Computed values

We ran DFT-r2SCAN on NpNi2 in Fd-3m (remark: metallic, and in good metals electrons carry most of the heat) and found that its ratio of bulk modulus to shear modulus is 2.58, its longitudinal sound velocity is 3.89 km s⁻¹, its vt is 1.97 km s⁻¹, its Debye sound velocity vD is 2.20 km s⁻¹, its Debye temperature θD is 267 K and its glass limit of κ_lat is 0.72 W m-1 K-1. When the Fe-Pd-Au compound FePd4Au5 in C2/m is calculated with r2SCAN+SOC, the magnetocrystalline anisotropy energy per unit volume is 0.47 MJ/m³, the magnetic anisotropy energy (MAE) is 0.47 meV per magnetic atom, the magnetic hardness parameter is 2.64, the upper limit of the energy product is 17 kJ/m³ and the spin-only magnetisation is 0.29 T. We ran r2SCAN with HSE06's shift on amorphous Al51Zr28Sr21 oxide (remark: a learned potential made the glass) and found that its calculated optical band gap Eg from the Tauc plot is 5.592 eV and its real part of the refractive index at 633 nm is 1.827. When the rubidium tungsten chloride Rb3W2Cl9 in P6_3/mmc (temperature: 300 K) is calculated with r2SCAN+U+rVV10, the lattice contribution to the thermal conductivity parallel to a is 0.41 W m-1 K-1, the phonon thermal conductivity along b is 0.41 W m-1 K-1 and the κph ∥ c is 0.45 W m-1 K-1. We ran DFT-r2SCAN on the platinum silver boride Pt3AgB in Imm2 and found that its density of states at the Fermi level is 0.30 per eV per atom. We ran r2SCAN+U on BaCrB2O6 in P-1 (remark: has imaginary modes) and found that its softest phonon mode frequency (negative if unstable) is -128 cm⁻¹. We ran DFT-r2SCAN on the magnesium platinum telluride MgPt5Te in P4/mmm and found that its bulk elastic modulus is 182 GPa. We ran DD-RSH-CAM on F vacancy in Na4AgF5 in Immm (site 4j at 0.5 0 0.11) (remark: further charges may be stable) and found that its (+1/0) CTL above the VBM is 5.09 eV, its (+1/0) CTL below the CBM is 2.60 eV, its (0/−1) CTL above the VBM is 5.74 eV and its (0/−1) CTL below the CBM is 1.95 eV. When a neutral B interstitial in Ti5Si3 in I4/mcm (32-atom cell, Si-rich) is calculated with DFT-HSE06 (remark: doubtful: it includes the strain energy of another functional's geometry), the defect formation energy is 0.42 eV. We ran DFT-r2SCAN on AgAu8Ge2 in C2/m and found that its density of states at the Fermi level is 0.30 per eV per atom. When the Ta-Rh-Cu compound TaRh2Cu in Fm-3m is calculated with DFT-r2SCAN, the average net Bader charge per Ta atom is 1.55 e, the average net Bader charge per Rh atom is -0.79 e and the average net Bader charge per Cu atom is 0.04 e. When the Rh-Pt-Sn compound Rh8Pt2Sn in C2/m is calculated with DFT-r2SCAN, the N(EF) with SOC is 1.25 per eV per atom. When the nickel cobalt telluride NiCoTe2 in Ibam is calculated with r2SCAN+rVV10, the Vzz(Ni) is 0.67 ×10²¹ V/m², the EFG asymmetry parameter η at the Ni site is 0.73, the magnitude of the Ni quadrupole coupling constant is 2.64 MHz, the highest-frequency Ni NQR line is 1.43 MHz, the Vzz(Co) is -1.70 ×10²¹ V/m² and the EFG asymmetry parameter η at the Co site is 0.96. When the francium ytterbium fluoride Fr2YbF4 in I4/mmm is calculated with DFT-r2SCAN, the spectral reflectance R(λ) at 450 nm is 6 %, the spectral reflectance R(λ) at 550 nm is 4 %, the spectral reflectance R(λ) at 633 nm is 3 % and the spectral reflectance R(λ) at 650 nm is 3 %. When the calcium ruthenium zinc oxide Ca2RuZnO6 in I4/m (in the unit cell of Sr2RuZnO6) is calculated with DFT-PBEsol, the lowest optical phonon frequency at Γ (imaginary shown as negative) is -142.7 cm⁻¹. We ran DFT-r2SCAN on Y2PdPtIn4 in Amm2 and found that its bulk elastic modulus is 96 GPa. When the niobium nitride Nb4N5 in I4/m (double counting: following, bands: pbesol, kelvin: 600) is calculated with PBEsol+DMFT at 600 K (remark: with mostly assumed scattering), the DMFT power factor in the paramagnetic state at 600 K is 0.2 μW/(cm K²) and the κel (DMFT, PM phase, T = 600 K) is 44.7 W m-1 K-1. When the magnesium phosphide MgP3 in R-3m is calculated with optPBE-vdW, the average volume per atom is 20.0 Å³/atom. We ran r2SCAN+rVV10 shifted to the HSE06 gap on the cesium scandium plutonium sulfide Cs4ScPu3S8 in R-3m and found that its calculated absorption onset relative to the band gap is 0.00 eV, its direct-transition absorption onset at α = 10 × 10⁴ cm⁻¹ is 2.18 eV, its linear absorption coefficient (direct transitions, 589 nm) is 4.1 per μm and its ideal solar cell efficiency η (thickness L = 0.5 μm, direct absorption) is 22.3 %. When YAgO3 in Pbcm is calculated with DFT-r2SCAN, the phonon cut-off frequency ν_max is 686 cm⁻¹, the ωLO,max at Γ is 686 cm⁻¹, the phonon band center is 324 cm⁻¹, the Debye temperature from the mean lattice vibrational frequency is 621 K, the maximum phonon gap width Δω_max is 35 cm⁻¹ and the E_ZPE is 60.2 meV/atom. When the Ni-Rh-Zn compound NiRh3Zn2 in Cmmm is calculated with DFT-r2SCAN, the net magnetization is 0.40 μB/atom. When CsTl2CuCl5 in I422 is calculated with r2SCAN+U+rVV10, the net magnetization is 0.00 μB/atom. When the (100) surface plane of anatase (titanium(IV) oxide) (terminated by TiO2 over TiO2) is calculated with DFT-r2SCAN, the occupied surface-state level above the bulk VBM is 0.22 eV and the average surface stress (fxx + fyy)/2 (positive in tension) is 2.2 N/m. We ran r2SCAN+rVV10 on NaCl (100)/Ho2O2Se (01-11) and found that its work of separation is 0.600 J/m^2, its shortest interatomic distance across the interface is 2.39 Å and its interface dipole potential step ΔV is -0.685 eV.